Computed values

formula  symmetry  theory  SHC for spin along the spin-current direction (r2SCAN) [ħ/e S/cm]  spin Hall conductivity (r2SCAN) [ħ/e S/cm]
BiSc2O2  I4/mmm  r2SCAN, intrinsic part, bands filled at 300 K  76  101